DFT results

formula; method; remark; κ_min (Cahill-Pohl, 300 K) [W m-1 K-1]; Cahill–Pohl κ_min(T → ∞) [W m-1 K-1]; longitudinal speed of sound [km s⁻¹]; S-wave velocity [km s⁻¹]
amorphous Al82Si18 oxide; r2SCAN+rVV10; a learned potential made the glass; 1.4; 1.8; 7.59; 4.16
amorphous Zn64In18Sn18 oxide; r2SCAN+rVV10; a learned potential made the glass; 0.94; 1.1; 5.17; 2.51
a-HfO2-Al2O3 (molar ratio 74.2:25.8); r2SCAN+rVV10; a learned potential made the glass; 1.0; 1.2; 5.30; 2.78
amorphous Al89Nb11 oxide; r2SCAN+rVV10; a learned potential made the glass; 1.4; 1.8; 7.61; 4.14